Computed values

Pd2PtH2 (space group Imm2) | DFT-r2SCAN | cell volume (10 atoms) 105.1 Å³
cubic Ba3 In1 O1 (space group Pm-3m, #221) | DFT-r2SCAN | cell volume 167.5 Å³ | number of atoms in the cell 5